In<sub>0.25</sub>Al<sub>0.3125</sub>Ga<sub>0.4375</sub>N/Al<sub>x</sub>Ga<sub>1−x</sub>N (x = 0.125) heterojunction, pseudomorphic on Cd<sub>0.0625</sub>Zn<sub>0.9375</sub>O(0001) by HSE06+SOC (remark: this method failed a lab check: barrier for holes) → valence-band offset (In<sub>0.25</sub>Al<sub>0.3125</sub>Ga<sub>0.4375</sub>N minus Al<sub>0.125</sub>Ga<sub>0.875</sub>N) -0.0494 eV
Bi<sub>2</sub>La<sub>4</sub>SnTe (space group No. 119) by r2SCAN+rVV10 → abs. cross section per particle volume (small sphere in water, 400–700 nm) 13 μm²/μm³, abs. cross section per particle volume (small sphere in water, 700–1350 nm) 6.4 μm²/μm³
BiTaO4 (space group P-1), at 300 K by r2SCAN → lattice component of thermal conductivity (κ<sub>l</sub>) 2.1 W m-1 K-1, lattice contribution to thermal conductivity in the isotopically pure limit 2.1 W m-1 K-1, lattice thermal conductivity at a grain size of 100 nm 1.8 W m-1 K-1, phonon thermal diffusivity D<sub>ph</sub> 0.85 mm²/s, constant-volume heat capacity 2.42 MJ/(m³ K), heat-capacity-weighted mean anharmonic linewidth relative to frequency (%) 4.0
B<sub>2</sub>C<sub>2</sub>LiNa (space group No. 187) by r2SCAN → theoretical density 2.46 g cm⁻³, ΔE vs. competing phases 16 meV per atom, cohesive energy (E<sub>coh</sub>) 5.32 eV/atom
AsHfTe (space group No. 71) by r2SCAN → K<sub>0</sub> 85 GPa
RhV<sub>4</sub> (space group No. 12) by r2SCAN → E<sub>form</sub> -0.25 eV/atom
Ba3TeO6 (space group Fm-3m) by r2SCAN → O 2p electron count per atom (filled states) 5.2, VBM-referenced center of mass of the occupied O 2p partial DOS -1.66 eV
Sr2MgPd4As3 (space group P-4m2) by r2SCAN → V<sub>zz</sub> at the Sr nucleus 2.03 ×10²¹ V/m², quadrupole asymmetry parameter for strontium 0.40, magnitude of the Sr quadrupole coupling constant 15.0 MHz, highest zero-field quadrupole resonance frequency of the Sr nuclei 2.47 MHz, V<sub>zz</sub> at the Mg nucleus 0.44 ×10²¹ V/m², quadrupole asymmetry parameter for magnesium 0.00